DFT results

Formula & Symmetry & Functional & E_f (RPA) [eV per atom] & Cohesive energy in the random-phase approximation [eV per atom] \\
\hline
ScNi4Si2 & No. 136 & the RPA on formation and cohesion (on r²SCAN's orbitals) & -0.59 & 4.86 \\